DFT results

MACE-MPA-0 (machine-learned potential) predicts that Pb2 S3 Se1 Sn2 (Pm, monoclinic) has a unit cell volume (8 atoms) of 217.8 Å³ and a volume per atom of 27.23 Å³. r²SCAN predicts that willemite-II Si3N4 (I-43d) has a unit cell volume (28 atoms) of 267.4 Å³. PBE+U gives Bi3 Cr2 Mn1 O9 (Cmc2$_{1}$, orthorhombic) a unit cell volume of 853.2 Å³, a number of formula units Z of 4 and a volume per atom of 14.22 Å³. SevenNet-0 (machine-learned potential) gives Co2 Ge1 Ni2 Si3 (Pm, monoclinic) a unit cell volume of 98.57 Å³ and a number of atoms in the cell of 8. GGA-PBE gives Ga1 In3 P3 Sb1 (R3m, rhombohedral) a unit cell volume (hexagonal axes) of 654.3 Å³ and a number of atoms in the cell of 24. rSCAN gives Al1 As1 Ga1 Sb1 (R3m, rhombohedral) a unit cell volume (hexagonal axes) of 313.7 Å³, a number of formula units Z of 3 and a volume per atom of 26.14 Å³. r²SCAN gives Cu2 Ni7 (P$\bar{6}$2m, hexagonal) (remark: doubtful) a unit cell volume of 97.51 Å³ and a number of formula units Z of 1. GGA-PBEsol predicts that As1 Ga8 P7 (F$\bar{4}$3m, cubic) has a unit cell volume of 1306 Å³ and a number of formula units Z of 4.